DFT results

## rhombohedral HgPb$_3$O$_3$ (space group R$\bar{3}$)
r2SCAN+rVV10 results
heat of formation: -0.99 eV per atom

## orthorhombic lithium iron(III) oxide (LiFeO$_2$) (space group Pna2$_1$)
r²SCAN results
T$_N$: 843 K
magnetic transition temperature from mean-field theory (MFT): 1320 K
T$_{CW}$: -1280 K
magnon band width: 150 meV
maximum spin wave speed c$_{max}$: 46 km s⁻¹
minimum magnon velocity v$_{min}$: 35 km s⁻¹
measured: LiFeO2 (tetragonal, I41/amd): Néel temperature 315 K (approximate)

## Ba2ZnAsN (space group P21/m)
r2SCAN+rVV10 results
bulk-to-shear modulus ratio: 1.89
speed of longitudinal sound waves: 3.88 km s⁻¹
v$_t$: 2.16 km s⁻¹
Debye velocity: 2.41 km s⁻¹
T$_D$: 243 K
theoretical minimum κ$_L$: 0.52 W m-1 K-1

## monoclinic In$_2$Zn$_2$Mg$_7$ (space group C2/m)
r²SCAN results
occupation n_3d per Zn atom: 10
barycentre of the filled part of the Zn 3d band referenced to the Fermi energy: -7.65 eV
occupation n_5s per In atom: 1.6
barycentre of the filled part of the In 5s band referenced to the Fermi energy: -5.57 eV
occupation n_5p per In atom: 3.2
barycentre of the filled part of the In 5p band referenced to the Fermi energy: -2.96 eV

## tetragonal Zn$_3$MnHf$_4$ (space group P4/mmm)
r²SCAN results
avg. Bader charge (Hf): 1.13 e
avg. Bader charge (Mn): -1.29 e
avg. Bader charge (Zn): -1.08 e

## monoclinic Mo$_3$Hf$_2$Ge$_4$(010) surface (space group P2$_1$/c), t$_{film}$ = 10.2 Å
PBEsol results
work function φ: 3.93 eV

## Sr2P6O17 (space group P21)
r²SCAN results
elastic constant C$_{11}$: 86.7 GPa
elastic constant C$_{12}$: 8.8 GPa
elastic constant C$_{13}$: 16.9 GPa
elastic constant C$_{22}$: 65.7 GPa
elastic constant C$_{23}$: 6.1 GPa
elastic constant C$_{33}$: 64.6 GPa

## BiZnO2F (space group P21/m)
r2SCAN+rVV10 results
elastic constant C$_{46}$: -1.0 GPa

## trigonal Ac$_4$O$_2$Se$_3$F$_2$ (space group P$\bar{3}$m1)
r²SCAN results
m$_e$* in the ab plane: 0.63 mₑ
electron effective mass along c: 0.61 mₑ

## rhombohedral WAg$_3$O$_3$F$_3$ (space group R3), electrons
HSE06 with spin–orbit coupling results
thermoelectric power (TEP) at 900 K with doping of 1e+18 per cubic centimetre: -595 uV/K
thermoelectric power (TEP) at 900 K with doping of 1e+19 per cubic centimetre: -398 uV/K
thermoelectric power (TEP) at 900 K with doping of 1e+20 per cubic centimetre: -209 uV/K
thermoelectric power (TEP) at 900 K with doping of 1e+21 per cubic centimetre: -71 uV/K

## monoclinic VEuCsS$_4$ (space group P2$_1$/m)
r2SCAN+rVV10 results
distance between the nearest vanadium and sulfur atoms: 2.14 Å
distance between the nearest europium and sulfur atoms: 2.89 Å
distance between the nearest cesium and sulfur atoms: 3.47 Å

## tetragonal AlNi$_6$Mn (space group P4/mmm)
r²SCAN results
interband imaginary permittivity ε″ at 3 eV: 14
interband imaginary permittivity ε″ at 5 eV: 7.1

## PdAsSe (space group P213), (100) surface, ending in AsSe over Pd
r²SCAN results
work function φ: 5.04 eV

## tetragonal VHf$_2$C$_3$(110) surface (space group I4/mmm), t$_{film}$ = 4.5 Å
PBEsol results
density of states within about 0.2 eV of the Fermi energy: 0.362 states/eV per atom

## hexagonal SnGaTi$_4$N$_2$ (space group P$\bar{6}$m2)
r²SCAN results
electric field gradient V$_{zz}$ at Ga: -15.0 ×10²¹ V/m²
asymmetry parameter η of the Ga EFG tensor: 0.00
Ga quadrupolar coupling magnitude: 62.0 MHz
Ga NQR frequency ν$_{NQR}$ (highest line): 31.0 MHz
electric field gradient V$_{zz}$ at Sn: -26.0 ×10²¹ V/m²
asymmetry parameter η of the Sn EFG tensor: 0.00

## rhombohedral ReWScBa$_4$O$_{12}$ (space group R3m)
r²SCAN results
electric field gradient V$_{zz}$ at Sc: 0.63 ×10²¹ V/m²
asymmetry parameter η of the Sc EFG tensor: 0.00
Sc quadrupolar coupling magnitude: 3.35 MHz
Sc NQR frequency ν$_{NQR}$ (highest line): 0.718 MHz
electric field gradient V$_{zz}$ at W: 8.35 ×10²¹ V/m²
asymmetry parameter η of the W EFG tensor: 0.00